Calculated properties

Na2Sc2ThTe6 (C2/m) by HSE06 → calculated min. direct gap 2.17 eV, calculated band gap in the presence of spin-orbit coupling 1.26 eV, calculated minimum direct band gap with spin-orbit coupling 2.05 eV
1T-Li2MnO2 by r²SCAN+U → calculated min. direct gap 3.46 eV
FeSb3(PO4)6 (No. 146) by HSE06 → calculated min. direct gap 4.70 eV, calculated band gap in the presence of spin-orbit coupling 4.65 eV
Ba2HOAt (No. 12) by HSE06 → calculated min. direct gap 4.23 eV, calculated band gap in the presence of spin-orbit coupling 3.65 eV, calculated minimum direct band gap with spin-orbit coupling 3.68 eV
K2Np3VO12 (No. 12) by HSE06 → calculated min. direct gap 2.67 eV
FeV2O4 (Fd-3m) by HSE06+D3 (remark: D3 may have made this false) → calculated min. direct gap 2.01 eV
CsMnFe2Br8 (No. 8) by r²SCAN+U+rVV10 → calculated min. direct gap 0.95 eV
Ba2CaSeO6 (Fm-3m) by HSE06 → calculated min. direct gap 4.26 eV
zinc pyrophosphate (Zn2P2O7) (No. 5) by HSE06 → calculated min. direct gap 6.30 eV, calculated band gap in the presence of spin-orbit coupling 5.96 eV
La2HgO2S2 (No. 137) by HSE06 → calculated min. direct gap 2.64 eV, calculated band gap in the presence of spin-orbit coupling 2.61 eV, calculated minimum direct band gap with spin-orbit coupling 2.61 eV
RbNaSeO4 (No. 173) by r2SCAN → calculated min. direct gap 4.62 eV
LiBe2GaTe4 (No. 121) by HSEsol → calculated min. direct gap 2.73 eV, D_calc 5.04 g/cc, signed distance to the hull of all other phases (positive above) 34 meV atom⁻¹